Simulation summary

r2SCAN+rVV10 gives K3TlBr6 (space group P21/c) an electron mass (along b) of 1.5 m_e, an electron mass (at 15° from c) of 1.5 m_e and an electron mass (at 15° from the normal to the bc plane) of 2.0 m_e.
DFT-r2SCAN predicts that CaMg2MnH8 (space group P-3m1) has an electron mass (in the ab plane) of 2.4 m_e and an electron mass (along c) of 26 m_e.
DFT-r2SCAN predicts that Na2Cr2SnS6 (space group C2/m) has an electron mass (at 3° from a) of 1.1 m_e, an electron mass (along b) of 1.7 m_e and an electron mass (at 3° from the normal to the ab plane) of 9.1 m_e.
r2SCAN+rVV10 predicts that SrLaAuTe3 (space group Pnma) has an electron mass (along b) of 0.42 m_e, an electron mass (along c) of 1.2 m_e and an electron mass (along a) of 1.4 m_e.